Compound & Symmetry & System & Theory & Average DOS within approximately ±0.4 eV of the Fermi level [states/eV per atom] \\
\hline
TiOBr (titanium oxybromide) & Pmmn, #59 & - & r²SCAN & 0.497 \\
ordered GaAs0.25P0.25Sb0.5 & R-3m, #166 & m/n superlattice, m = 2, n = 2 & PBEsol & 0.453 \\